Computed values

crystal	space group	functional	remark	result
ZnPt<sub>2</sub>Sc	P6<sub>3</sub>/mmc	PET-OMAD-S (machine-learned potential)	-	volume of the unit cell 133.4 Å³; number of atoms in the cell 8
MnP-type PtSi	-	PET-MAD-S 1.6 (machine-learned potential)	-	volume of the unit cell 121.3 Å³; number of formula units Z 4; volume per atom 15.16 Å³
Ga<sub>2</sub>Ni<sub>5</sub>Mn	I4/mmm	DFT (PBEsol)	not the ground state	volume of the unit cell 182.7 Å³; number of atoms in the cell 16; volume per atom 11.42 Å³
RhLi<sub>3</sub>H<sub>4</sub>	Cmcm	r2SCAN meta-GGA	-	volume of the unit cell 292.8 Å³; number of atoms in the cell 32
SnMgAsP	I2<sub>1</sub>2<sub>1</sub>2<sub>1</sub>	HSE06 hybrid DFT	-	volume of the unit cell 419.7 Å³; number of formula units Z 4
PbCaSe<sub>2</sub>	P4/mmm	DFT (PBEsol)	-	volume of the unit cell (4 atoms) 108.2 Å³
clinopyroxene CrLiGe<sub>2</sub>O<sub>6</sub>	P2<sub>1</sub>/c	PBEsol, at 300 K with vibrations, on the crystal relaxed again in that	-	volume of the unit cell (40 atoms) 436.8 Å³
BaRh2SiAs	Cmcm	r2SCAN meta-GGA	-	volume of the unit cell 423.6 Å³; number of atoms in the cell 20; volume per atom 21.18 Å³